| formula | space group | method | result |
|---|---|---|---|
| C₁₄H₁₆Cl₂N₂O₆ | P1̄, triclinic | rev-vdW-DF2 | computed lowest direct bandgap 1.469 eV |
| Mg5PdIn | P4/mmm | LDA | density of electronic states g(E) within roughly 0.2 eV on either side of the Fermi level 0.339 states/eV per atom |
| La₂CuGeAl₆ | P4mm, tetragonal | PET-OMat-S (machine-learned potential) | lowest zone-center optical phonon frequency (negative if imaginary) 64.73 1/cm |
| Sr2Mg12Zn7 | P-6 | r2SCAN | mean Bader atomic volume of strontium 21.3 Å^3; mean Bader atomic volume of magnesium 9.3 Å^3; mean Bader atomic volume of zinc 43.9 Å^3 |